| formula | symmetry | case | theory | mean width of the phonons, as a share of their frequency, at 300 K by the Boltzmann equation in r2SCAN, with one element's mass changed [%] | share of the lattice thermal conductivity that is tunnelling between modes at 300 K by the Boltzmann equation in r2SCAN, with one element's mass changed [%] | share of the heat-carrying phonons' scattering that is by four-phonon collisions at 300 K by the Boltzmann equation in r2SCAN, with one element's mass changed [%] | free path beyond which half of the heat is carried at 300 K by the Boltzmann equation in r2SCAN, with one element's mass changed [nm] |
|---|---|---|---|---|---|---|---|
| HgGaSbTe | R3m | temperature: 300, mass of: Hg, mass: 69.7 | Boltzmann equation in r2SCAN, with Hg's mass set to 69.7 | 3.01 | 1.85 | 32.7 | 21.9 |